{"compound": "rhombohedral Bi₂SrO₄", "space_group": "R3̄m, No. 166", "system": "sheet, 2 ML", "method": "rVV10", "cleavage energy [J/m^2]": 0.4}
{"compound": "ZrSSe", "space_group": "Pmn21", "system": "sheet, 5 layers", "method": "PET-OMat-S+D3(BJ) (machine-learned potential)", "cleavage energy [J/m^2]": 0.4}
{"compound": "rhombohedral ZnCaAsCl", "space_group": "R3̄m, No. 166", "system": "sheet, 2 ML", "method": "HSE06+D3", "cleavage energy [J/m^2]": 0.2}
{"compound": "rhombohedral Sn₂HfSe₆", "space_group": "R3̄, No. 148", "system": "sheet, 2 ML", "method": "r2SCAN+D3(BJ)", "cleavage energy [J/m^2]": 0.3}
{"compound": "YSiTe3", "space_group": "P-31m", "system": "sheet, 3 layers", "method": "MACE-MPA-0+D3(BJ) (machine-learned potential)", "cleavage energy [J/m^2]": 0.4}